r²SCAN run on largely disordered La3Pt in contact with a-ZrO2 (remark: a learned potential made the glass; this method failed its lab check) finished: metal gate effective work function = 3.495 eV
r²SCAN run on crystalline Nb3ZrC4 on amorphous Al2O3 with 4.5 O/nm² between them (remark: a learned potential made the glass; this method failed its lab check) finished: metal gate effective work function = 3.883 eV
r²SCAN run on Ta3Mo in contact with a-HfO2 (remark: a learned potential made the glass; this method failed a lab check: effective work function on HfO₂) finished: metal gate effective work function = 3.754 eV
r²SCAN run on AlBa in contact with a-Al2O3 (remark: a learned potential made the glass; this method failed a lab check: effective work function on HfO₂) finished: metal gate effective work function = 3.27 eV
r²SCAN run on crystalline TaN in contact with a-HfO2, with 4.5 interfacial O atoms per nm² (remark: a learned potential made the glass; this method failed its lab check) finished: metal gate effective work function = 5.518 eV
r²SCAN run on RuTi in contact with a-Al2O3 (remark: a learned potential made the glass; this method failed a lab check: effective work function on HfO₂) finished: metal gate effective work function = 3.97 eV
r²SCAN run on Ca3Ni on amorphous HfO2 (remark: a learned potential made the glass; this method failed a lab check: effective work function on HfO₂) finished: metal gate effective work function = 3.264 eV
r²SCAN run on largely disordered Ni3Ti in contact with a-HfO2, with 7 interfacial O atoms per nm² (remark: a learned potential made the glass; this method failed its lab check) finished: metal gate effective work function = 4.410 eV